Q: What does r²SCAN give for LiOsGa2 (space group Fm-3m)?
A: The crystal density is 10.21 g/cc, the cohesive energy (E_coh) is 4.04 eV/atom and the N(E_F) is 0.36 per eV per atom.

Task: estimate the r²SCAN result for LuAuGe (space group P63mc).
Answer: bulk modulus K 107 GPa

When KVO3 (Pbcm) is measured, the density is 2.9 g/cm³ (orthorhombic, directly measured).
Task: estimate the r²SCAN result for potassium vanadium trioxide (space group Pbcm).
Answer: crystal density 2.93 g/cc, energy relative to competing phases -19 meV/atom and cohesive energy (E_coh) 5.34 eV/atom

Task: estimate the r²SCAN result for Hf4CS (0001) (space group R3m).
Answer: surface energy σ 1.61 J/m2